DFT results

With GGA-PBEsol, we obtain for WC-type TaC a cell volume V (2 atoms) of 22.68 Å³ and a volume per atom of 11.34 Å³.
With GGA-PBE, we obtain for CuZnO2 (P-4m2) a unit-cell volume of 96.18 Å³ and a number of formula units Z of 2.
With r²SCAN, we obtain for In2AsP (Imma) a unit-cell volume (32 atoms) of 701.1 Å³ and a volume per atom of 21.91 Å³.
With r2SCAN+rVV10, we obtain for RbCaAs (P4/nmm) a unit cell volume (Z = 2) of 206.3 Å³.
With GGA-PBEsol, we obtain for Pt5TiGe3 (Amm2) a cell volume V of 280.7 Å³, a number of formula units Z of 2 and a volume per atom of 15.59 Å³.
Calculations on Mg3Cd5S7Se (P3m1) with MACE-MPA-0 (machine-learned potential) yield a volume of the unit cell (16 atoms) of 409.3 Å³ and a volume per atom of 25.58 Å³.
With GGA-PBE, we obtain for PtNi3GeSi3 (Pm) a unit cell volume (8 atoms) of 107.6 Å³.
With r²SCAN, we obtain for Mg3MoO6 (R3) a unit cell volume (hexagonal axes) of 314.1 Å³ and a number of atoms in the cell of 30.
Calculations on YCoO3 (P21/m) with r2SCAN+U yield a cell volume V (20 atoms) of 227.2 Å³.
Calculations on Ba3LuV2O9 (P63/mmc) with PBE+U yield a cell volume V of 423.6 Å³ and a number of atoms in the cell of 30.
With rev-vdW-DF2, we obtain for SnWO5 (Pmc21) a volume of the conventional unit cell of 217.6 Å³ and a number of atoms in the cell of 14.
With MS-B86bl, we obtain for SrHfO3 (R-3c) a cell volume V (hexagonal axes, 30 atoms) of 416.5 Å³.
Calculations on FeVF6 (R-3) with r2SCAN+U yield a volume of the conventional unit cell (hexagonal axes, 24 atoms) of 300.7 Å³.
With GGA-PBE, we obtain for AgAl (R-3m) a volume of the conventional unit cell (hexagonal axes, 6 atoms) of 101.8 Å³.
Calculations on LaCu3Sb2 (P21/m) with r2SCAN+rVV10 yield a cell volume V of 1458 Å³ and a number of atoms in the cell of 72.
Calculations on Pd2AuZn (Cmmm) with HSE12+SOC yield a volume of the conventional unit cell (8 atoms) of 121.1 Å³.
Calculations on RhAuSn4 (Pbam) with r²SCAN yield a conventional cell volume (12 atoms) of 268.2 Å³ and a volume per atom of 22.35 Å³.
Calculations on FeTe (Fm-3m) with DFT-LDA (remark: not the ground state) yield a volume of the unit cell of 153.8 Å³, a number of formula units Z of 4 and a volume per atom of 19.23 Å³.
Calculations on Pb3HgSe3Te (R3m) with HSE yield a cell volume V (hexagonal axes) of 694.7 Å³, a number of atoms in the cell of 24 and a volume per atom of 28.95 Å³.
With r2SCAN0, we obtain for LiAlCl4 (P21/c) a unit cell volume of 589.2 Å³ and a number of atoms in the cell of 24.
Calculations on Sr5As3H (P63/mcm) with r2SCAN+rVV10 yield a unit cell volume (18 atoms) of 487.3 Å³.
With GGA-PBEsol, we obtain for HfZr2GeO8 (I-4) a cell volume (Z = 2) of 259.5 Å³ and a volume per atom of 10.81 Å³.
With r²SCAN, we obtain for YAl (Cmcm) a conventional cell volume (Z = 4) of 204.6 Å³.
Calculations on Al4PAs3 (Pmm2) with GGA-PBE yield a cell volume of 183.1 Å³, a number of atoms in the cell of 8 and a volume per atom of 22.89 Å³.